Crystal; Space group; Functional; Result
VMnP; P-62m; r²SCAN; "unit cell volume 108.5 Å³; number of atoms in the cell 9"
GaOBr; Pmmn; r2SCAN+rVV10; "volume of the conventional unit cell (6 atoms) 105.1 Å³; volume per atom 17.52 Å³"
Al₅Sb₃Se₃; Pmm2; PET-MAD-S 1.6 (machine-learned potential); "unit cell volume (Z = 1) 312.8 Å³; volume per atom 28.44 Å³"
SrB₂C₂; I4/mcm; GGA-PBEsol; "unit cell volume 232.4 Å³; number of formula units Z 4"
fcc Sc; -; r²SCAN; cell volume V (4 atoms) 100.6 Å³
CsTlBr₃; Fm-3m; MACE-MPA-0 (machine-learned potential); "unit cell volume (Z = 8) 1681 Å³; volume per atom 42.01 Å³"
Y3Pt2Ni3; P-62m; DFT-LDA; "unit-cell volume 138.8 Å³; number of atoms in the cell 8"
Rb₂PdF₆; Fm-3m; GGA-PBEsol; "unit-cell volume 628.1 Å³; number of atoms in the cell 36"
HfWSe₂Te₂; P-6m2; r2SCAN+rVV10; "unit cell volume 150.3 Å³; number of formula units Z 1; volume per atom 25.04 Å³"
Li3PrAs2; P-3m1; r²SCAN; unit-cell volume (Z = 1) 112.6 Å³
Sn; R-3m; HSE; "cell volume (hexagonal axes) 243.1 Å³; number of atoms in the cell 9"
TbPdAu₆; Fm-3m; r²SCAN; "cell volume (Z = 4) 588.2 Å³; volume per atom 18.38 Å³"